1. Rb4Np3PuO12 in Fmmm, orthorhombic: r2SCAN shifted to the HSE06 gap calculated E_onset − Eg 0.00 eV, direct absorption edge (α = 10 μm⁻¹) 2.52 eV, direct absorption coefficient at 589 nm 0.00 per μm, ideal solar conversion efficiency of a 0.5 micron thick PV cell without phonon-assisted absorption 15.3 %
2. Cd4CrPaO8 in R3m: r2SCAN+U shifted to the HSE06 gap calculated E_onset − Eg 0.08 eV, direct absorption edge (α = 10 μm⁻¹) 2.93 eV, direct absorption coefficient at 589 nm 0.00 per μm, ideal solar conversion efficiency of a 0.5 micron thick PV cell without phonon-assisted absorption 14.0 %
3. Sr2CaTe3 in Immm: r2SCAN+rVV10 shifted to the HSE06 gap calculated E_onset − Eg 0.87 eV, direct absorption edge (α = 10 μm⁻¹) 3.38 eV, direct absorption coefficient at 589 nm 0.00 per μm, ideal solar conversion efficiency of a 0.5 micron thick PV cell without phonon-assisted absorption 1.8 %
4. Rb4KCuSb2 in R-3m, rhombohedral: r2SCAN+rVV10 shifted to the HSE06 gap calculated E_onset − Eg 0.70 eV, direct absorption edge (α = 10 μm⁻¹) 2.27 eV, direct absorption coefficient at 589 nm 2.5 per μm, ideal solar conversion efficiency of a 0.5 micron thick PV cell without phonon-assisted absorption 15.8 %
5. NaInGa2I4 in P2/m, monoclinic: r2SCAN+rVV10 shifted to the HSE06 gap calculated E_onset − Eg 0.22 eV, direct absorption edge (α = 10 μm⁻¹) 2.65 eV, direct absorption coefficient at 589 nm 3.2 per μm, ideal solar conversion efficiency of a 0.5 micron thick PV cell without phonon-assisted absorption 25.5 %
6. Cs2RbUBr8 in P2/m, monoclinic: r2SCAN+rVV10 shifted to the HSE06 gap calculated E_onset − Eg 0.14 eV, direct absorption edge (α = 10 μm⁻¹) 1.72 eV, ideal solar conversion efficiency of a 0.5 micron thick PV cell without phonon-assisted absorption 24.8 %
7. Ga2Te2S in Imm2: r2SCAN+rVV10 shifted to the HSE06 gap calculated E_onset − Eg 0.27 eV, direct absorption edge (α = 10 μm⁻¹) 2.89 eV, direct absorption coefficient at 589 nm 0.00 per μm, ideal solar conversion efficiency of a 0.5 micron thick PV cell without phonon-assisted absorption 11.0 %
8. SnW3(PO4)6 in P1, triclinic: r2SCAN+U shifted to the HSE06 gap calculated E_onset − Eg 0.02 eV, direct absorption edge (α = 10 μm⁻¹) 3.91 eV, direct absorption coefficient at 589 nm 1.7 per μm, ideal solar conversion efficiency of a 0.5 micron thick PV cell without phonon-assisted absorption 23.1 %
9. Na2Tl2OsO6 in C2/m, monoclinic: r2SCAN shifted to the HSE06 gap calculated E_onset − Eg 0.15 eV, direct absorption edge (α = 10 μm⁻¹) 0.87 eV, ideal solar conversion efficiency of a 0.5 micron thick PV cell without phonon-assisted absorption 5.6 %
10. BaGa2UCl8 in Pmmm, orthorhombic: r2SCAN+rVV10 shifted to the HSE06 gap calculated E_onset − Eg 0.10 eV, direct absorption edge (α = 10 μm⁻¹) 4.82 eV, direct absorption coefficient at 589 nm 0.34 per μm, ideal solar conversion efficiency of a 0.5 micron thick PV cell without phonon-assisted absorption 16.6 %
11. Na2TiSb2S6 in C2/m: r2SCAN shifted to the HSE06 gap calculated E_onset − Eg 0.09 eV, direct absorption edge (α = 10 μm⁻¹) 1.19 eV, ideal solar conversion efficiency of a 0.5 micron thick PV cell without phonon-assisted absorption 29.9 %
12. lanthanum copper oxyselenide in P4/nmm, tetragonal: r2SCAN shifted to the HSE06 gap calculated E_onset − Eg 0.13 eV, direct absorption edge (α = 10 μm⁻¹) 3.35 eV, direct absorption coefficient at 589 nm 0.00 per μm, ideal solar conversion efficiency of a 0.5 micron thick PV cell without phonon-assisted absorption 6.5 %
13. zinc indium selenide in R3m, rhombohedral: r2SCAN+rVV10 shifted to the HSE06 gap calculated E_onset − Eg 0.08 eV, direct absorption edge (α = 10 μm⁻¹) 2.14 eV, direct absorption coefficient at 589 nm 8.9 per μm, ideal solar conversion efficiency of a 0.5 micron thick PV cell without phonon-assisted absorption 20.5 %
14. RbAsSe2 in C2/c: r2SCAN+rVV10 shifted to the HSE06 gap calculated E_onset − Eg 0.13 eV, direct absorption edge (α = 10 μm⁻¹) 2.72 eV, direct absorption coefficient at 589 nm 0.00 per μm, ideal solar conversion efficiency of a 0.5 micron thick PV cell without phonon-assisted absorption 11.6 %
15. K8Bi2Te in Immm, orthorhombic: r2SCAN+rVV10 shifted to the HSE06 gap calculated E_onset − Eg 0.22 eV, direct absorption edge (α = 10 μm⁻¹) 1.95 eV, direct absorption coefficient at 589 nm 15 per μm, ideal solar conversion efficiency of a 0.5 micron thick PV cell without phonon-assisted absorption 22.1 %
16. MgPtAu2O4 in P2/m, monoclinic: r2SCAN shifted to the HSE06 gap calculated E_onset − Eg 0.74 eV, direct absorption edge (α = 10 μm⁻¹) 1.64 eV, direct absorption coefficient at 589 nm 18 per μm, ideal solar conversion efficiency of a 0.5 micron thick PV cell without phonon-assisted absorption 12.2 %